Calculations on LaMn2Pt3 [P6/mmm] with r2SCAN (remark: metallic, and in good metals electrons carry most of the heat) yield a Pugh's ratio B/G of 2.05, a P-wave velocity V_P of 4.35 km s⁻¹, a transverse acoustic velocity of 2.37 km s⁻¹, a mean acoustic wave velocity of 2.64 km s⁻¹, a Debye temperature of 297 K and a κ_ph,min of 0.72 W/m·K. Calculations on monoclinic Mn(SCN)2 [C2/m] with r2SCAN+rVV10 yield a Pugh's ratio B/G of 1.99, a P-wave velocity V_P of 4.02 km s⁻¹, a transverse acoustic velocity of 2.21 km s⁻¹, a mean acoustic wave velocity of 2.46 km s⁻¹, a Debye temperature of 283 K and a κ_ph,min of 0.70 W/m·K. With r2SCAN, we obtain for cubic SrMg16Al12 [I-43m] (remark: metallic, and in good metals electrons carry most of the heat) a Pugh's ratio B/G of 2.00, a P-wave velocity V_P of 6.25 km s⁻¹, a transverse acoustic velocity of 3.42 km s⁻¹, a mean acoustic wave velocity of 3.82 km s⁻¹, a Debye temperature of 417 K and a κ_ph,min of 0.98 W/m·K. With r2SCAN, we obtain for hexagonal Sc4SnC2S [P-6m2] (remark: metallic, and in good metals electrons carry most of the heat) a Pugh's ratio B/G of 1.42, a P-wave velocity V_P of 7.08 km s⁻¹, a transverse acoustic velocity of 4.27 km s⁻¹, a mean acoustic wave velocity of 4.72 km s⁻¹, a Debye temperature of 549 K and a κ_ph,min of 1.3 W/m·K. With r2SCAN, we obtain for Mg13Ir3 [R-3c] (remark: metallic, and in good metals electrons carry most of the heat) a Pugh's ratio B/G of 2.27, a P-wave velocity V_P of 4.66 km s⁻¹, a transverse acoustic velocity of 2.46 km s⁻¹, a mean acoustic wave velocity of 2.75 km s⁻¹, a Debye temperature of 304 K and a κ_ph,min of 0.74 W/m·K. Calculations on LaMg4In15 [P4/mmm] with r2SCAN (remark: metallic, and in good metals electrons carry most of the heat) yield a Pugh's ratio B/G of 4.17, a P-wave velocity V_P of 3.08 km s⁻¹, a transverse acoustic velocity of 1.31 km s⁻¹, a mean acoustic wave velocity of 1.48 km s⁻¹, a Debye temperature of 151 K and a κ_ph,min of 0.37 W/m·K. Calculations on orthorhombic La(CN2)F [Cmcm] with r2SCAN yield a Pugh's ratio B/G of 2.53, a P-wave velocity V_P of 5.69 km s⁻¹, a transverse acoustic velocity of 2.89 km s⁻¹, a mean acoustic wave velocity of 3.24 km s⁻¹, a Debye temperature of 408 K and a κ_ph,min of 1.1 W/m·K. With r2SCAN, we obtain for orthorhombic Ca2CuSi3 [Fmmm] (remark: metallic, and in good metals electrons carry most of the heat) a Pugh's ratio B/G of 1.27, a P-wave velocity V_P of 6.94 km s⁻¹, a transverse acoustic velocity of 4.31 km s⁻¹, a mean acoustic wave velocity of 4.75 km s⁻¹, a Debye temperature of 519 K and a κ_ph,min of 1.2 W/m·K. With r2SCAN+rVV10, we obtain for monoclinic La4SnBi2Se [P2/m] (remark: metallic, and in good metals electrons carry most of the heat) a Pugh's ratio B/G of 1.78, a P-wave velocity V_P of 3.68 km s⁻¹, a transverse acoustic velocity of 2.08 km s⁻¹, a mean acoustic wave velocity of 2.32 km s⁻¹, a Debye temperature of 212 K and a κ_ph,min of 0.41 W/m·K. With r2SCAN, we obtain for La2Ni [C2/m] (remark: metallic, and in good metals electrons carry most of the heat) a Pugh's ratio B/G of 2.73, a P-wave velocity V_P of 2.73 km s⁻¹, a transverse acoustic velocity of 1.35 km s⁻¹, a mean acoustic wave velocity of 1.52 km s⁻¹, a Debye temperature of 148 K and a κ_ph,min of 0.33 W/m·K. Calculations on Y3AgIn5 [P-62m] with r2SCAN (remark: metallic, and in good metals electrons carry most of the heat) yield a Pugh's ratio B/G of 2.16, a P-wave velocity V_P of 3.95 km s⁻¹, a transverse acoustic velocity of 2.11 km s⁻¹, a mean acoustic wave velocity of 2.36 km s⁻¹, a Debye temperature of 241 K and a κ_ph,min of 0.54 W/m·K. With r2SCAN, we obtain for monoclinic Hf3Zr2Ni2 [C2/m] (remark: metallic, and in good metals electrons carry most of the heat) a Pugh's ratio B/G of 2.78, a P-wave velocity V_P of 4.21 km s⁻¹, a transverse acoustic velocity of 2.08 km s⁻¹, a mean acoustic wave velocity of 2.33 km s⁻¹, a Debye temperature of 259 K and a κ_ph,min of 0.65 W/m·K. With r2SCAN, we obtain for orthorhombic Sr3Ag3In8 [Immm] (remark: metallic, and in good metals electrons carry most of the heat) a Pugh's ratio B/G of 1.61, a P-wave velocity V_P of 3.60 km s⁻¹, a transverse acoustic velocity of 2.10 km s⁻¹, a mean acoustic wave velocity of 2.33 km s⁻¹, a Debye temperature of 234 K and a κ_ph,min of 0.50 W/m·K. Calculations on orthorhombic La2YTaO7 [Cmcm] with r2SCAN yield a Pugh's ratio B/G of 1.98, a P-wave velocity V_P of 6.09 km s⁻¹, a transverse acoustic velocity of 3.34 km s⁻¹, a mean acoustic wave velocity of 3.73 km s⁻¹, a Debye temperature of 454 K and a κ_ph,min of 1.2 W/m·K. Calculations on Sr2Rh2Al3 [C2/m] with r2SCAN (remark: metallic, and in good metals electrons carry most of the heat) yield a Pugh's ratio B/G of 1.98, a P-wave velocity V_P of 4.83 km s⁻¹, a transverse acoustic velocity of 2.65 km s⁻¹, a mean acoustic wave velocity of 2.96 km s⁻¹, a Debye temperature of 315 K and a κ_ph,min of 0.72 W/m·K. Calculations on tetragonal Mg2AuGa8 [P4/mmm] with r2SCAN (remark: metallic, and in good metals electrons carry most of the heat) yield a Pugh's ratio B/G of 10.1, a P-wave velocity V_P of 3.26 km s⁻¹, a transverse acoustic velocity of 0.97 km s⁻¹, a mean acoustic wave velocity of 1.10 km s⁻¹, a Debye temperature of 125 K and a κ_ph,min of 0.42 W/m·K. With r2SCAN, we obtain for tetragonal La2Y9Sc [P4/mmm] (remark: metallic, and in good metals electrons carry most of the heat) a Pugh's ratio B/G of 1.53, a P-wave velocity V_P of 3.89 km s⁻¹, a transverse acoustic velocity of 2.30 km s⁻¹, a mean acoustic wave velocity of 2.55 km s⁻¹, a Debye temperature of 235 K and a κ_ph,min of 0.45 W/m·K. Calculations on monoclinic Ti4V2In5 [P2/m] with r2SCAN (remark: metallic, and in good metals electrons carry most of the heat) yield a Pugh's ratio B/G of 1.70, a P-wave velocity V_P of 4.92 km s⁻¹, a transverse acoustic velocity of 2.83 km s⁻¹, a mean acoustic wave velocity of 3.14 km s⁻¹, a Debye temperature of 351 K and a κ_ph,min of 0.83 W/m·K. Calculations on cubic LaYMg2 [Fm-3m] with r2SCAN (remark: metallic, and in good metals electrons carry most of the heat) yield a Pugh's ratio B/G of 1.68, a P-wave velocity V_P of 4.19 km s⁻¹, a transverse acoustic velocity of 2.42 km s⁻¹, a mean acoustic wave velocity of 2.68 km s⁻¹, a Debye temperature of 258 K and a κ_ph,min of 0.53 W/m·K. With r2SCAN+rVV10, we obtain for monoclinic HgI3 [C2] a Pugh's ratio B/G of 2.03, a P-wave velocity V_P of 1.75 km s⁻¹, a transverse acoustic velocity of 0.95 km s⁻¹, a mean acoustic wave velocity of 1.06 km s⁻¹, a Debye temperature of 92 K and a κ_ph,min of 0.17 W/m·K. With r2SCAN, we obtain for orthorhombic Mn3Ta2Se8 [Pbam] (remark: metallic, and in good metals electrons carry most of the heat) a Pugh's ratio B/G of 1.31, a P-wave velocity V_P of 2.81 km s⁻¹, a transverse acoustic velocity of 1.73 km s⁻¹, a mean acoustic wave velocity of 1.91 km s⁻¹, a Debye temperature of 199 K and a κ_ph,min of 0.43 W/m·K. With r2SCAN, we obtain for cubic Ta2MoMn [Fm-3m] (remark: metallic, and in good metals electrons carry most of the heat) a Pugh's ratio B/G of 2.48, a P-wave velocity V_P of 4.99 km s⁻¹, a transverse acoustic velocity of 2.56 km s⁻¹, a mean acoustic wave velocity of 2.87 km s⁻¹, a Debye temperature of 342 K and a κ_ph,min of 0.90 W/m·K. With r2SCAN, we obtain for Sc2Pd2Bi [P4/mbm] (remark: metallic, and in good metals electrons carry most of the heat) a Pugh's ratio B/G of 3.07, a P-wave velocity V_P of 4.11 km s⁻¹, a transverse acoustic velocity of 1.96 km s⁻¹, a mean acoustic wave velocity of 2.20 km s⁻¹, a Debye temperature of 242 K and a κ_ph,min of 0.61 W/m·K. Calculations on Y4CuGe8 [Pmm2] with r2SCAN (remark: metallic, and in good metals electrons carry most of the heat) yield a Pugh's ratio B/G of 1.57, a P-wave velocity V_P of 4.96 km s⁻¹, a transverse acoustic velocity of 2.91 km s⁻¹, a mean acoustic wave velocity of 3.23 km s⁻¹, a Debye temperature of 351 K and a κ_ph,min of 0.80 W/m·K.